First-principles data

r2SCAN meta-GGA run on L12 ScPt3 (Pm-3m) finished: D(E_F) with spin-orbit interaction = 0.73 per eV per atom, cohesive energy including spin-orbit coupling = 5.95 eV/atom
r²SCAN with HSE06 band edges run on tetragonal SrGe₂P₂ (P4₂mc, No. 105), Si_P, growth conditions giving the lowest defect formation energy finished: formation energy in the 0 charge state with the Fermi level at the valence band maximum = 2.12 eV, formation energy in the -1 charge state with the Fermi level at the valence band maximum = 2.47 eV
r²SCAN+rVV10 run on cubic intermetallic MgAgGa₃Bi₄ (P-43m, No. 215) finished: volume = 30.6 Å³ per atom
PET-MAD-S 1.6 (machine-learned potential) run on trigonal rubidium sodium zirconium fluoride (RbNaZrF₆) (P312, No. 149) finished: ΔE_f = -3.66 eV/atom
optB88-vdW run on tetragonal cesium rubidium magnesium selenide (CsRbMgSe₂) (I-4m2, No. 119) finished: volume = 36.8 Å³ per atom
r2SCAN meta-GGA run on A15 Mo₃Sn (Pm-3n, No. 223) finished: a-axis length = 5.094 Å, density ρ = 10.22 g/cm^3, ⟨d_NN⟩ = 2.622 Å, shortest Mo–X distance (X in the first shell) = 2.547 Å, largest Mo–ligand distance in the first coordination shell = 3.119 Å; vs experimental value: a = 5.094 Å (A15)
r2SCAN meta-GGA run on monoclinic intermetallic Pd₃Ag₂Ga₈ (P2/m, No. 10) finished: CIE L* = 86, a* coordinate in CIELAB color space = -1, b* coordinate in CIELAB colour space = 1, C* (CIELAB color) = 1
r2SCAN meta-GGA run on orthorhombic tantalum nickel phosphide (TaNi₂P) (Pnma, No. 62) finished: resistivity × MFP, worst axis = 62.8 ×10⁻¹⁶ Ω m²
r²SCAN+rVV10 run on F-43m BeSe(100) on P63mc BeO(10-10) finished: W_sep = 0.76 J m⁻², minimum interfacial distance = 1.60 Å, interfacial dipole = 1.65 eV
HISS run on triclinic C₈H₅ClN₄ (P-1, No. 2), at a pressure of 3 GPa finished: calculated smallest valence-to-conduction band gap at the same k-point = 3.831 eV, m_h* (harmonic average over directions) = 1.154 mₑ
r2SCAN meta-GGA run on CsCl-type MgPd, (111)-oriented surface finished: vacuum work function = 4.01 eV
DFT (PBEsol) run on tetragonal magnesium gallium silicide (MgGa₂Si₂) (I4/mmm, No. 139) finished: lowest zone-centre optic mode frequency (negative when imaginary) = -38.72 cm-1
r2SCAN meta-GGA run on orthorhombic intermetallic Ta₅Ru₆Zn (Cmmm, No. 65) finished: Zn-site V_zz = 0.32 ×10²¹ V/m², η_Q(Zn) = 0.01, modulus of the zinc nuclear quadrupole coupling e²Qq/h = 0.954 MHz, maximum zinc nuclear quadrupole resonance (NQR) frequency = 0.286 MHz
r²SCAN+rVV10 run on monoclinic cesium tetrathiotungstate (P2₁/m, No. 11) finished: calculated smallest direct gap including spin–orbit coupling (SOC) = 2.55 eV
r2SCAN meta-GGA run on tetragonal LaCrAsO (P4/nmm, No. 129) finished: average interband ε₂ between 800 and 2500 nm = 7.2
HSE06 hybrid DFT run on rhombohedral bismuth zinc manganese oxide (Bi₂ZnMnO₆) (R3, No. 146) finished: largest absolute integrated magnetization in any Mn atomic sphere = 2.63 Bohr magnetons
r2SCAN meta-GGA run on monoclinic titanium cobalt silicide (Ti₂CoSi₂) (C2/m, No. 12) finished: net magnetization = 0.00 Bohr magnetons per atom
r2SCAN meta-GGA run on tetragonal intermetallic Mo₄Al₃ (I4/mmm, No. 139) finished: Mo-4d N(E_F) per eV per Mo atom = 0.75, Al-3p N(E_F) per eV per Al atom = 0.079
r²SCAN+rVV10 shifted to the HSE06 gap run on Ba2BiAlTe5 (Cmc21) finished: static refractive index n(0) = 2.98, ion-clamped dielectric constant = 8.86, index of refraction at 589 nm = 3.59, birefringence in the long-wavelength limit = 0.113, optical birefringence at 589 nm = 0.236, direct absorption onset at α = 1 μm⁻¹ = 1.99 eV
HSE06+SOC run on tetragonal SnGeO₄ (I4₁md, No. 109), electron carriers finished: peak τ-scaled power factor σS²/τ at 300 K = 2.1 ×10¹⁰ W/(m K² s), peak τ-scaled power factor σS²/τ at 600 K = 5.7 ×10¹⁰ W/(m K² s), peak τ-scaled power factor σS²/τ at 900 K = 10 ×10¹⁰ W/(m K² s)
r²SCAN+rVV10 run on monoclinic GeNbSbO₅ (P2₁/c, No. 14) finished: volume = 14.3 Å³ per atom
HSE06 hybrid DFT run on orthorhombic barium silver fluoride (BaAg₃F₆) (Cmmm, No. 65) finished: largest absolute integrated magnetization in any Ag atomic sphere = 0.55 Bohr magnetons, largest absolute integrated magnetization in any F atomic sphere = 0.10 Bohr magnetons
r²SCAN+rVV10 run on P-62m Pd₂Ge(10-10) on P-3m1 Sc₂C(0001) finished: W_sep = 3.44 J m⁻², minimum interfacial distance = 2.53 Å, work function difference (Pd₂Ge minus Sc₂C) = 0.468 eV
r²SCAN+rVV10 run on tetragonal lithium copper iodide (LiCuI₂) (I-42d, No. 122) finished: calculated energy band gap = 2.76 eV
r²SCAN with HSE06 band edges run on β-dicalcium silicate (P2₁/c, No. 14), Li_Ca, site 4e, (x, y, z) = (0.3, 0.66, 0.57), μ limit with the lowest defect E_form (remark: further charges may be stable) finished: formation energy in the +1 charge state with the Fermi level at the valence band maximum = 2.12 eV, formation energy in the 0 charge state with the Fermi level at the valence band maximum = 1.41 eV, formation energy in the -1 charge state with the Fermi level at the valence band maximum = 2.90 eV
r2SCAN meta-GGA run on La2NiZn (P21/m) finished: resistivity × MFP, worst axis = 35.8 ×10⁻¹⁶ Ω m²
HSE06 hybrid DFT run on rhombohedral sodium cyanate (R3m, No. 160) finished: calculated smallest direct gap = 6.19 eV
r²SCAN+rVV10 shifted to the HSE06 gap run on triclinic C₂₀H₃₀Cl₂O₂P₂Pt (P-1, No. 2) finished: refractive index at 589 nm for light polarized at 43° to a = 1.70, n (λ = 589 nm, E at 38° to b) = 1.84, RI at 589 nm (24° from the c axis) = 1.90
r2SCAN meta-GGA run on cubic cesium potassium rhodium chloride (Cs₂KRhCl₆) (Fm-3m, No. 225) finished: density ρ = 3.420 g/cm^3, ⟨d_NN⟩ = 2.699 Å, a-axis length = 10.64 Å, mean distance d_avg of the 6 nearest atoms from the K site = 2.967 Å
r2SCAN meta-GGA run on rhombohedral Cs₆PoO₆ (R-3, No. 148) finished: distance to the convex hull = 0.0 meV atom⁻¹, E_coh = 3.11 eV/atom, density ρ = 5.67 g/cm^3, formation energy E_f calculated with spin–orbit coupling (SOC) = -1.263 eV/atom
r2SCAN meta-GGA run on tetragonal barium silver platinum oxide (Ba₂AgPtO₆) (I4/m, No. 87) finished: rms thermal displacement of O atoms parallel to c at 298 K = 0.119 Å, u_rms of O perpendicular to c at 298 K = 0.111 Å
r2SCAN meta-GGA run on orthorhombic cadmium indium chromium sulfide (CdInCrS₄) (Imma, No. 74) finished: effective mass of electrons = 0.88 mₑ